Calculated properties

TaWCu2 in Fm-3m; DFT-r2SCAN (remark: doubtful: the cell is unstable against strain in DFT); elastic constant C11 96.91 GPa; elastic constant C12 290.7 GPa; elastic constant C44 89.42 GPa
PdAg₂Sn in Fm3̄m; DFT-PBEsol (remark: doubtful: the cell is unstable against strain in DFT); elastic constant C11 105.7 GPa; elastic constant C12 127.1 GPa; elastic constant C44 62.04 GPa
CsCl-type TiAl; EAM (force field) (remark: doubtful: the cell is unstable against strain in DFT); elastic constant C11 89.79 GPa; elastic constant C12 93.89 GPa; elastic constant C44 48.19 GPa
TiMoCu2 in P-6m2; SevenNet-0 (machine-learned potential); elastic constant C11 131.7 GPa; elastic constant C12 184.1 GPa; elastic constant C13 102.9 GPa; elastic constant C33 186.4 GPa; elastic constant C44 29.69 GPa
SbAl₃As₄ in P4̄3m; PET-MAD-S 1.6 (machine-learned potential); elastic constant C11 72.93 GPa; elastic constant C12 50.49 GPa; elastic constant C44 -76.86 GPa
AgInSn in R3m; PET-MAD-S 1.6 (machine-learned potential); elastic constant C11 52.12 GPa; elastic constant C12 47.88 GPa; elastic constant C13 52.51 GPa; elastic constant C33 67.57 GPa; elastic constant C44 -21.78 GPa
NbCu in I4₁/amd; PET-MAD-S 1.6 (machine-learned potential); elastic constant C11 172.4 GPa; elastic constant C12 222.9 GPa; elastic constant C13 95.16 GPa; elastic constant C33 237.6 GPa; elastic constant C44 35.34 GPa
ZrSiC₂ in R3m; DFT-PBEsol (remark: doubtful: the cell is unstable against strain in DFT); elastic constant C11 283.6 GPa; elastic constant C12 93.87 GPa; elastic constant C13 96.83 GPa; elastic constant C33 362.8 GPa; elastic constant C44 -18.64 GPa